DFT results

Within DFT (r2SCAN), BaMg2Au4 (I4/mmm) is found to have a magnetic moment per atom of 0.00 μB per atom.
Ag2NiRhO4 (#10) was studied in r²SCAN+U, where its magnetic moment per atom equals 0.12 μB per atom.
MnFe6Ga6 (#71) was studied in DFT (r2SCAN), where its magnetic moment per atom equals 1.31 μB per atom.
Within DFT (r2SCAN), Ge2IrO6 (#113) is found to have a magnetic moment per atom of 0.00 μB per atom.
LaCu3AlTc3O12 (#148) was studied in r²SCAN+U, where its magnetic moment per atom equals 0.00 μB per atom.
TiMo2SnS8 (#10) was studied in HSE06+D3(BJ), where its magnetic moment per atom equals 0.33 μB per atom.
BaNiF4 (#36) was studied in RPBE (remark: in its own antiferromagnetic order), where its magnetic moment per atom equals 0.00 μB per atom.
Within DFT (r2SCAN), TlGeTe2 (#14) is found to have a magnetic moment per atom of 0.00 μB per atom.